{"compound": "BaPdSbO6", "space_group": "P312", "method": "DFT-LDA", "lowest optical phonon at the zone centre (negative if imaginary) [cm⁻¹]": 99.82}
{"compound": "NaBe4P3", "space_group": "R-3m", "method": "DFT (PBEsol)", "lowest optical phonon at the zone centre (negative if imaginary) [cm⁻¹]": 102.5, "mean lattice thermal conductivity at 300 K [W/(m K)]": 8.254, "lattice thermal conductivity across the c axis at 300 K [W/(m K)]": 10.77, "lattice thermal conductivity along the c axis at 300 K [W/(m K)]": 3.232, "mean lattice thermal conductivity at 300 K with a single isotope of each element [W/(m K)]": 8.254}
{"compound": "TaPt", "space_group": "Cmcm", "system": "+3% biaxial strain in the (010) plane", "method": "DFT-LDA", "lowest optical phonon at the zone centre (negative if imaginary) [cm⁻¹]": 72.90}
{"compound": "Nb4WCN4", "space_group": "P-6m2", "method": "DFT (PBEsol)", "lowest optical phonon at the zone centre (negative if imaginary) [cm⁻¹]": 96.84, "resistivity from phonons at 300 K (in the basal plane) [μΩ cm]": 21.57, "resistivity from phonons at 300 K (along c) [μΩ cm]": 370.2, "electron-phonon coupling constant λ": 0.212, "electrons' mean free path at 300 K [nm]": 8.567}